Calculated properties

## NiNb3(PO4)6 in No. 1
r2SCAN+U results
E_f: -2.54 eV/atom

## YAG (Y3Al5O12) in Ia-3d, Al vacancy, site 24d at 0.38 0 0.25, in the growth that favours it most
r2SCAN with HSE06 band edges results
defect formation energy ΔH_D,q (q = +3, E_F = E_V): 1.02 eV
defect formation energy ΔH_D,q (q = +2, E_F = E_V): 1.99 eV
defect formation energy ΔH_D,q (q = +1, E_F = E_V): 3.41 eV
defect formation energy ΔH_D,q (q = -2, E_F = E_V): 9.58 eV
defect formation energy ΔH_D,q (q = -3, E_F = E_V): 12.59 eV

## ScMg2Si2 in No. 127, (212) facet
DFT (r2SCAN) results
surface energy σ: 1.05 J m-2

## Sr5CaSe6 in C2/m, holes
r2SCAN+SOC results
thermoelectric power (TEP) at 300 K with doping of 1e+18 per cubic centimetre: 502 uV/K
thermoelectric power (TEP) at 300 K with doping of 1e+19 per cubic centimetre: 306 uV/K
thermoelectric power (TEP) at 300 K with doping of 1e+20 per cubic centimetre: 132 uV/K
thermoelectric power (TEP) at 300 K with doping of 1e+21 per cubic centimetre: 39 uV/K